| compound | space group | functional | remark | result | lab value |
|---|---|---|---|---|---|
| orthorhombic RbKAs3 | Fmmm, no. 69 | r2SCAN+rVV10 | - | hull distance 1 meV per atom; cohesive energy (E_coh) 2.72 eV atom⁻¹; theoretical density 3.54 g/cc | - |
| RaCoO3 | P63/mmc | r2SCAN+U | One compound that might be among its lowest competing phases, Ra8Co7O21 (structure by analogy, space group Fdd2, with 72 atoms in its primitive cell), went uncalculated, so the energy above the hull may be too low | hull distance 0.0 meV per atom | - |
| KNpGeO5 | C2/c | r2SCAN+U | - | hull distance 47 meV per atom; theoretical density 5.66 g/cc | - |
| rhombohedral La7PCl12 | R-3, no. 148 | r2SCAN+rVV10 | - | hull distance 54 meV per atom; cohesive energy (E_coh) 4.91 eV atom⁻¹; theoretical density 3.79 g/cc | - |
| monoclinic YInCl4 | C2/c, no. 15 | r2SCAN+rVV10 | - | hull distance 25 meV per atom; cohesive energy (E_coh) 4.17 eV atom⁻¹; theoretical density 3.30 g/cc | - |
| MnVCl4 | Imma | r2SCAN+U | - | hull distance 1 meV per atom; theoretical density 2.95 g/cc | - |
| anti-Ruddlesden-Popper Sr4Sb2O | I4/mmm | r2SCAN+rVV10 | - | hull distance 0.0 meV per atom; cohesive energy (E_coh) 4.16 eV atom⁻¹; theoretical density 4.79 g/cc; spin-orbit-corrected formation energy per atom -1.845 eV atom⁻¹ | - |
| 6R-lead iodide | - | r2SCAN+rVV10 | - | hull distance 0.0 meV per atom; cohesive energy (E_coh) 2.73 eV atom⁻¹; theoretical density 5.99 g/cc; spin-orbit-corrected formation energy per atom -0.644 eV atom⁻¹ | PbI2 (P-3m1): cohesive energy = 1.97 eV per atom; PbI2 (hexagonal, P-3m1): density = 6160 kg/m³ (298 K); PbI2 (trigonal, P-3m1): formation enthalpy = -175.5 kJ/mol (298 K) |
| Ta2O5 | Cm | DFT-r2SCAN | - | hull distance 56 meV per atom; cohesive energy (E_coh) 7.34 eV atom⁻¹; theoretical density 8.20 g/cc; spin-orbit-corrected formation energy per atom -3.029 eV atom⁻¹ | Ta2O5 (rhombic): cohesive energy = 7.1745 eV per atom (0 K), density = 8.2 g/cm³; Ta2O5 (β, orthorhombic): formation enthalpy = -2047.3 kJ/mol |
| monoclinic Na6H5Cl | C2/m, no. 12 | DFT-r2SCAN | - | hull distance 30 meV per atom; cohesive energy (E_coh) 2.18 eV atom⁻¹; theoretical density 1.58 g/cc | - |
| Cs3Sm2TbS6 | C2/m | r2SCAN+rVV10 | 4f levels left out | hull distance 4 meV per atom; theoretical density 4.92 g/cc | - |
| orthorhombic BaSrSnO4 | Cmcm, no. 63 | DFT-r2SCAN | - | hull distance 18 meV per atom; cohesive energy (E_coh) 5.25 eV atom⁻¹; theoretical density 6.17 g/cc; spin-orbit-corrected formation energy per atom -2.606 eV atom⁻¹ | - |